DFT results

r2SCAN+rVV10 gives Nd(NO3)3·6H2O [P-1, no. 2] a nearest-neighbour H–O distance of 0.97 Å, a nearest-neighbour N–O distance of 1.22 Å and a nearest-neighbour Nd–O distance of 2.41 Å.
DFT-r2SCAN predicts that Ni2Ca3Ge3 [Cmcm, no. 63] has a nearest-neighbour Ni–Ge distance of 2.39 Å and a nearest-neighbour Ca–Ge distance of 2.96 Å.
DFT-r2SCAN predicts that Sr3In3Al2 [C2/m] has a distance between nearest aluminum atoms of 2.78 Å, a nearest-neighbour In–Al distance of 2.82 Å, a nearest-neighbour Sr–Al distance of 3.30 Å and a nearest-neighbour Sr–In distance of 3.42 Å.
DFT-r2SCAN gives Cu3AgO4 [P42/m, no. 84] a nearest-neighbour Cu–O distance of 1.85 Å and a nearest-neighbour Ag–O distance of 2.36 Å.
DFT-r2SCAN predicts that NpGaKO5 [C2/c, no. 15] has a nearest-neighbour Ga–O distance of 1.85 Å, a nearest-neighbour Np–O distance of 2.05 Å and a nearest-neighbour K–O distance of 2.58 Å.
r2SCAN+rVV10 gives KCsAs2 [Amm2, no. 38] a distance between nearest arsenic atoms of 2.52 Å, a nearest-neighbour K–As distance of 3.49 Å and a nearest-neighbour Cs–As distance of 3.60 Å.
DFT-r2SCAN gives Ga3RuTb [Pm-3m, no. 221] a nearest-neighbour Ru–Ga distance of 2.65 Å and a nearest-neighbour Tb–Ga distance of 2.95 Å.
r2SCAN+rVV10 predicts that MnGa2Se4 [P-42m] has a nearest-neighbour Ga–Se distance of 2.42 Å and a nearest-neighbour Mn–Se distance of 2.52 Å.
DFT-r2SCAN predicts that AlBa3N3 [P63/m, no. 176] has a nearest-neighbour Al–N distance of 1.84 Å and a nearest-neighbour Ba–N distance of 2.67 Å.
r2SCAN+rVV10 gives MgBiO2F [P4mm, no. 99] a nearest-neighbour Mg–F distance of 1.90 Å, a nearest-neighbour Mg–O distance of 2.01 Å and a nearest-neighbour Bi–O distance of 2.23 Å.
DFT-r2SCAN predicts that Sn6Ti10Si [P-31m, no. 162] has a nearest-neighbour Ti–Si distance of 2.50 Å, a distance between nearest titanium atoms of 2.76 Å and a nearest-neighbour Ti–Sn distance of 2.79 Å.
DFT-r2SCAN predicts that Rh2ThGe2 [I4/mmm, no. 139] has a nearest-neighbour Rh–Ge distance of 2.47 Å and a nearest-neighbour Th–Ge distance of 3.21 Å.
DFT-r2SCAN gives Pd3IrV2 [Pmm2, no. 25] a nearest-neighbour V–Ir distance of 2.61 Å, a nearest-neighbour V–Pd distance of 2.67 Å and a nearest-neighbour Ir–Pd distance of 2.70 Å.
DFT-r2SCAN predicts that AlNi9Cr2 [P4/mmm, no. 123] has a nearest-neighbour Cr–Ni distance of 2.49 Å, a nearest-neighbour Ni–Al distance of 2.49 Å and a distance between nearest nickel atoms of 2.49 Å.
r2SCAN+rVV10 predicts that VBi4Te7 [P-3m1, no. 164] has a nearest-neighbour V–Te distance of 2.90 Å and a nearest-neighbour Bi–Te distance of 3.04 Å.
DFT-r2SCAN predicts that GaHf4Si3 [Pmm2, no. 25] has a distance between nearest silicon atoms of 2.43 Å, a nearest-neighbour Ga–Si distance of 2.45 Å and a nearest-neighbour Hf–Si distance of 2.69 Å.